When CuAl (C2/m) is calculated with DFT-r2SCAN, the 3d-projected electron count per Cu site in the occupied bands is 9.7, the Cu 3d-band center vs. EF (occupied states) is -4.16 eV, the 3p-projected electron count per Al site in the occupied bands is 2.5 and the Al 3p-band center vs. EF (occupied states) is -4.68 eV.
We ran DFT-r2SCAN on Nb1 Rh1 Ru1 Sn1 (I4̄m2) and found that its formation energy per atom is -0.4 eV per atom.
When Ag2 Sc3 Sn4 (C2/m) is calculated with DFT-r2SCAN, the ⟨q_Bader⟩(Sc) is 1.49 e, the ⟨q_Bader⟩(Ag) is -0.56 e and the ⟨q_Bader⟩(Sn) is -0.84 e.
When Ba1 Bi1 Na1 O6 Ti1 (F4̄3m) ((001) biaxial strain, ε = +1%) is calculated with GW (G0W0 from PBE), the theoretical Eg^dir is 2.318 eV.
When Mg5In2Si2 (Cmce) is calculated with DFT-r2SCAN, the reflectance at a wavelength of 450 nm is 68 %, the reflectance at a wavelength of 550 nm is 62 %, the reflectance at a wavelength of 633 nm is 66 % and the reflectance at a wavelength of 650 nm is 68 %.
When Hg2CdZnS4 (I-42m) (at 300 K) is calculated with DFT-r2SCAN, the phonon thermal conductivity in the a direction inside one 100 nm grain is 1.2 W/m·K, the grain-interior phonon thermal conductivity parallel to b at 100 nm grain size is 1.2 W/m·K and the κL along c in a single 100 nm grain is 0.58 W/m·K.
We ran DFT-r2SCAN on C15 PuRu₂ and found that its interband ε2 at 0.5 eV is 93, its interband ε2 at 0.75 eV is 77, its interband ε2 at 1 eV is 60, its interband ε2 at 1.25 eV is 54, its interband ε2 at 1.5 eV is 52 and its interband ε2 at 2 eV is 34.
We ran HSE06+D3 on zircon-type ScPO₄ and found that its theoretical minimum direct band gap is 7.13 eV, its crystallographic density Dx is 3.77 g/cm3 and its decomposition energy (negative if stable) is -168 meV/atom. When ScPO4 (I41/amd) is measured, the density is 3.7 g/cm³ (tetragonal).
When Ag2ZnGeTe4 (I-42m) is calculated with DFT-HSE06, the theoretical minimum direct band gap is 0.34 eV, the theoretical band gap in the presence of spin-orbit coupling is 0.09 eV and the theoretical lowest direct bandgap including spin-orbit interaction is 0.09 eV.
We ran DFT-r2SCAN on Au1 Ca1 Co1 P1 (P4/nmm) and found that its DOS(EF) is 0.50 per eV per atom.
We ran r2SCAN+rVV10 on Ba1 Ca1 Ge2 Rh2 (P4mm) and found that its shortest Rh–Ge distance is 2.46 angstrom, its shortest Ca–Rh distance is 3.07 angstrom and its shortest Ba–Ge distance is 3.34 angstrom.
When CaZnSn (P63mc) (at 1 GPa) is calculated with PET-MAD-S 1.6 (machine-learned potential) (remark: without LO-TO splitting), the top zone-centre optical mode is 225 cm⁻¹.
When B1 Be2 F2 O3 Tl1 (R32) is calculated with DFT-r2SCAN, the ratio of bulk to shear moduli (K/G) is 1.57, the longitudinal sound velocity is 4.83 km s⁻¹, the S-wave velocity VS is 2.83 km s⁻¹, the average sound speed v_avg is 3.14 km s⁻¹, the Debye temperature θD is 404 K and the amorphous limit of the lattice thermal conductivity is 1.1 W/m·K.
We ran DFT-r2SCAN on the (101) surface of NbSiSb (P4/nmm) (13.3 Å film) and found that its theoretical bandgap is 0.0 eV.
When platinum-site nickel (NiPt) (site 1 of 2) in Co5 Pd1 Pt2 (R3m) (25% Ni doping) is calculated with rMS-RPBEl, the electronic density of states near the Fermi level (within about 0.4 eV) is 0.971 states/eV per atom, the DOS spin polarization near EF is -66.77 %, the net magnetic moment of the simulation cell (spin only) is 20.67 μ_B and the largest single-site spin moment (m_max) is 1.985 μ_B.
When F1 La1 O2 V1 (Pnma) is calculated with r2SCAN+U, the theoretical bandgap is 2.1 eV.
We ran DFT-PBEsol on Al3 Nb2 Ni1 (R3̄m) and found that its cell volume per atom is 15 Å³/atom.
We ran DFT-r2SCAN on Y3PdZn3Ge2 (P-62m) and found that its 4s-projected electron count per Ge site in the occupied bands is 1.4, its Ge 4s-band center vs. EF (occupied states) is -8.81 eV, its 4p-projected electron count per Ge site in the occupied bands is 3.5 and its Ge 4p-band center vs. EF (occupied states) is -2.53 eV.
When Cu3 S3 Se1 Sn1 (Cm) is calculated with DFT-r2SCAN, the tin electric field gradient (Vzz) is -1.00 ×10²¹ V/m², the EFG asymmetry parameter η at the Sn site is 0.41, the selenium electric field gradient (Vzz) is 25.4 ×10²¹ V/m² and the EFG asymmetry parameter η at the Se site is 0.01.
We ran DFT-r2SCAN on Al4 C6 Zr3 (R3̄m) and found that its unscreened Drude plasma frequency ħω_p is 2.61 eV, its lowest unscreened intraband plasma energy over electric-field directions is 0.92 eV, its energy of the lowest-lying plasmon is 20.04 eV, its solar absorptivity of the opaque material is 62 %, its T_vis of a 10 nm film is 55 % and its hyperbolic bandwidth is 0.12 eV.
We ran DFT-r2SCAN on C4 V3 Zr1 (Pm3̄m) and found that its cell volume per atom is 10 Å³/atom.
We ran DFT-r2SCAN on Co3 Cu1 Ge4 (Pm) and found that its formation energy per atom is 0.0 eV per atom.
When Mn1 O8 W2 Y1 (P1̄) is calculated with DFT-r2SCAN, the T_ord (mean field) is 185 K, the TCW is -41 K, the magnon bandwidth is 142 meV and the maximum magnon velocity v_max is 5.5 km s⁻¹.
When Ca3 Cr2 O12 Si3 (Ia3̄d) is calculated with revTPSS, the formation energy per atom is -2.8 eV per atom. As measured, it has a formation enthalpy of -6034.6 kJ/mol (uvarovite, 298 K).